We ran DFT (r2SCAN) on Cr3Si-type Nb3Si and found that its energy above hull is 85 meV/atom, its cohesive energy is 6.40 eV/atom, its states at Fermi level is 1.30 per eV per atom, its unenhanced Sommerfeld coefficient is 12.28 mJ/(mol K²) and its density is 7.69 g/cm³. Experimentally, Nb3Si (Pm-3n) has a Sommerfeld coefficient of 24 mJ/(mol K²) (A15). Experimentally, Nb3Si (Ti3P type, P42/n) has a density of 7.53 g/cm³.
When Ca5Au6Zn (space group Immm, #71) is calculated with DFT (r2SCAN), the energy above hull is 84 meV/atom, the cohesive energy is 3.41 eV/atom, the states at Fermi level is 0.52 per eV per atom, the unenhanced Sommerfeld coefficient is 14.6 mJ/(mol K²), the density is 9.04 g/cm³ and the formation energy with spin-orbit coupling is -0.711 eV/atom.
When RhAuSn4 (space group Pbam, #55) is calculated with DFT (r2SCAN), the energy above hull is 90 meV/atom, the cohesive energy is 3.81 eV/atom, the states at Fermi level is 0.32 per eV per atom, the unenhanced Sommerfeld coefficient is 4.56 mJ/(mol K²), the density is 9.59 g/cm³ and the formation energy with spin-orbit coupling is -0.166 eV/atom.
When TiNbCr4 (space group F-43m, #216) is calculated with DFT (r2SCAN), the energy above hull is 92 meV/atom, the cohesive energy is 4.09 eV/atom, the states at Fermi level is 0.55 per eV per atom, the unenhanced Sommerfeld coefficient is 7.86 mJ/(mol K²) and the density is 7.15 g/cm³.
We ran DFT (r2SCAN) on VMoC (space group P3m1, #156) and found that its energy above hull is 72 meV/atom, its cohesive energy is 6.33 eV/atom, its states at Fermi level is 0.47 per eV per atom, its unenhanced Sommerfeld coefficient is 3.33 mJ/(mol K²) and its density is 7.57 g/cm³. In the lab, VMoC (hexagonal) shows a Sommerfeld coefficient of 3.15 mJ/(mol K²) (low-temperature specific heat).
We ran DFT (r2SCAN) on Sc5MgCu6 (space group Immm) and found that its energy above hull is 13 meV/atom, its cohesive energy is 4.00 eV/atom, its states at Fermi level is 0.65 per eV per atom, its unenhanced Sommerfeld coefficient is 18.4 mJ/(mol K²) and its density is 5.22 g/cm³.
We ran r2SCAN+rVV10 on K3Pu3SbSe8 (space group R-3m) and found that its energy above hull is 18 meV/atom, its cohesive energy is 4.06 eV/atom, its states at Fermi level is 0.68 per eV per atom, its unenhanced Sommerfeld coefficient is 24.0 mJ/(mol K²), its density is 5.70 g/cm³ and its formation energy with spin-orbit coupling is -1.503 eV/atom.
We ran DFT (r2SCAN) on Co3B (space group Cmcm, #63) and found that its energy above hull is 44 meV/atom, its cohesive energy is 5.19 eV/atom, its states at Fermi level is 0.80 per eV per atom, its unenhanced Sommerfeld coefficient is 7.48 mJ/(mol K²) and its density is 8.48 g/cm³. Experiment gives Co3B (Pnma) a Sommerfeld coefficient of 21.148 mJ/(mol K²). Experiment gives Co3B (orthorhombic, Pnma) a density of 8.13 g/cm³.